First-principles data

## monoclinic BaTi₂O₅(101̄) on cubic GaAs(110)
r2SCAN+rVV10 results
ideal work of separation (W_sep): 0.970 J/m2
closest atomic contact across the interface: 1.94 Å
interfacial dipole: -0.588 eV

## Cr(110) in contact with matlockite-structured LaOBr(001)
r2SCAN+rVV10 results
remark: this method failed a lab check: a work of adhesion's change between two substrates
separation work: 0.59 J/m2
work of adhesion Wad (at most 2γ_metal): 0.59 J/m2
θc: 144 degrees

## cubic ScAs(100) on fcc Cu(100)
r2SCAN+rVV10 results
ideal work of separation (W_sep): 2.04 J/m2
closest atomic contact across the interface: 2.48 Å
Φ(ScAs) − Φ(Cu): -0.324 eV

## Fm-3m PbTe(110) on P42/nmc ZrO2(100), fit 2
r2SCAN+rVV10 results
ideal work of separation (W_sep): 0.711 J/m2
closest atomic contact across the interface: 2.36 Å
interfacial dipole: 0.952 eV

## P213 RhSi(111) on I4/mmm Bi2O2Se(112)
r2SCAN+rVV10 results
remark: this method failed a lab check: work of separation
ideal work of separation (W_sep): 1.69 J/m2

## columbite-type CaNb₂O₆(010) on t-ZrO₂(100), coincidence cell 2
r2SCAN+rVV10 results
ideal work of separation (W_sep): 1.82 J/m2
closest atomic contact across the interface: 1.91 Å
interfacial dipole: 1.20 eV

## cubic Sc₃InN(100) on fcc Cu(111), coincidence cell 3
r2SCAN+rVV10 results
ideal work of separation (W_sep): 2.73 J/m2
closest atomic contact across the interface: 2.31 Å
Φ(Sc₃InN) − Φ(Cu): -1.61 eV

## Fm-3m Ag(100) on P4/nmm SnO(001)
r2SCAN+rVV10 results
remark: this method failed a lab check: work of separation
ideal work of separation (W_sep): 0.870 J/m2

## trigonal SrMg₂As₂(0001) on tetragonal TlSe(110)
r2SCAN+rVV10 results
ideal work of separation (W_sep): 0.41 J/m2
closest atomic contact across the interface: 2.74 Å
interfacial dipole: -0.02 eV

## orthorhombic La₄O₄Se₃(010) on tetragonal BaAl₂Te₄(100)
r2SCAN+rVV10 results
ideal work of separation (W_sep): 0.474 J/m2
closest atomic contact across the interface: 3.14 Å
interfacial dipole: -1.28 eV

## cubic ZnSe(110) on orthorhombic Sr₃As₄(010)
r2SCAN+rVV10 results
ideal work of separation (W_sep): 0.66 J/m2
closest atomic contact across the interface: 2.44 Å
interfacial dipole: 1.27 eV

## trigonal Ge₂Sb₂Te₅(0001) on rhombohedral Al₄C₃(0001)
r2SCAN+rVV10 results
ideal work of separation (W_sep): 0.364 J/m2
closest atomic contact across the interface: 3.15 Å
interfacial dipole: 0.605 eV

## hexagonal Ta₂AlC(0001) on β-Li₃Sb(111)
r2SCAN+rVV10 results
remark: this method failed a lab check: work of separation
ideal work of separation (W_sep): 1.70 J/m2

## I-42d CuGaTe2(103) on P63/mmc MgMoN2(10-10)
r2SCAN+rVV10 results
ideal work of separation (W_sep): 1.42 J/m2
closest atomic contact across the interface: 2.03 Å
interfacial dipole: 1.15 eV

## Fd-3m TiW(110) [bcc (110)] on Fd-3m Ag2MoO4(110)
r2SCAN+rVV10 results
remark: this method failed a lab check: work of separation
ideal work of separation (W_sep): 3.84 J/m2

## RuAl(110) in contact with B-terminated rhenium diboride-structured ReB₂(0001)
r2SCAN+rVV10 results
separation work: 3.68 J/m2
work of adhesion Wad (at most 2γ_metal): 3.68 J/m2
θc: 69 degrees
equilibrium interfacial distance d0: 1.63 Å

## face-centered cubic Au(100) on cubic YP(100)
r2SCAN+rVV10 results
ideal work of separation (W_sep): 1.70 J/m2
closest atomic contact across the interface: 2.49 Å
Φ(Au) − Φ(YP): 1.14 eV

## P6222 TaGe2(0001) on Fm-3m Cu(111)
r2SCAN+rVV10 results
ideal work of separation (W_sep): 3.33 J/m2
closest atomic contact across the interface: 2.48 Å
Φ(TaGe₂) − Φ(Cu): -0.370 eV

## trigonal MgBr₂(0001) on hexagonal GaS(0001)
r2SCAN+rVV10 results
ideal work of separation (W_sep): 0.191 J/m2
closest atomic contact across the interface: 3.57 Å
interfacial dipole: -0.0333 eV

## face-centered cubic Pt(110) on orthorhombic LaFeO₃(100)
r2SCAN+rVV10 results
remark: this method failed a lab check: work of separation
ideal work of separation (W_sep): 1.98 J/m2

## tetragonal Hf₃Ge₂(110) on tetragonal MgAs₄(101)
r2SCAN+rVV10 results
remark: this method failed a lab check: work of separation
ideal work of separation (W_sep): 2.28 J/m2

## Y(0001) in contact with anti-CdI2-structured Ta₂C(011̄1)
r2SCAN+rVV10 results
separation work: 2.99 J/m2
work of adhesion Wad (at most 2γ_metal): 2.42 J/m2
θc: 0 degrees
equilibrium interfacial distance d0: 2.47 Å

## cubic CaO(100) on cubic SnTe(100)
r2SCAN+rVV10 results
ideal work of separation (W_sep): 0.523 J/m2
closest atomic contact across the interface: 2.13 Å
interfacial dipole: -1.19 eV

## tetragonal SrHCl(001) on orthorhombic LaAsTe(001)
r2SCAN+rVV10 results
ideal work of separation (W_sep): 0.528 J/m2
closest atomic contact across the interface: 2.95 Å
interfacial dipole: -0.0269 eV

## two-layer Mg₃Si₄O₁₀(OH)₂
r2SCAN+rVV10 results
work of adhesion (Wad): 0.248 J/m2
in-plane interlayer spring constant per unit area (k∥): 21.9 GPa/nm
interlayer gap between outermost atomic planes: 2.67 Å

## t-ZrO₂(001) on cubic Sc₄C₃(100)
r2SCAN+rVV10 results
ideal work of separation (W_sep): 1.84 J/m2
closest atomic contact across the interface: 2.00 Å
interfacial dipole: 1.29 eV

## body-centered cubic Ta(110) on orthorhombic perovskite BaTiO₃(010)
r2SCAN+rVV10 results
remark: this method failed a lab check: work of separation
ideal work of separation (W_sep): 2.20 J/m2

## Pnma NiGe(001) on Pm-3m Cu3Au(100)
r2SCAN+rVV10 results
ideal work of separation (W_sep): 2.79 J/m2
closest atomic contact across the interface: 2.31 Å
Φ(NiGe) − Φ(Cu₃Au): -0.0252 eV

## hexagonal WSe₂(0001) on orthorhombic MgTe₂O₅(110)
r2SCAN+rVV10 results
ideal work of separation (W_sep): 0.25 J/m2
closest atomic contact across the interface: 3.19 Å
interfacial dipole: -0.10 eV

## tetragonal ZrSiSe(001) on cubic HfRu(100)
r2SCAN+rVV10 results
ideal work of separation (W_sep): 2.27 J/m2
closest atomic contact across the interface: 2.59 Å
Φ(ZrSiSe) − Φ(HfRu): 0.477 eV

## monoclinic LaNbO₄(110) on trigonal CaMg₂As₂(101̄1)
r2SCAN+rVV10 results
ideal work of separation (W_sep): 0.871 J/m2
closest atomic contact across the interface: 1.94 Å
interfacial dipole: -0.989 eV

## cubic PtP₂(100) on tetragonal Pb₂ZrTiO₆(110) [perovskite (100)]
r2SCAN+rVV10 results
ideal work of separation (W_sep): 1.00 J/m2
closest atomic contact across the interface: 1.64 Å
interfacial dipole: 2.23 eV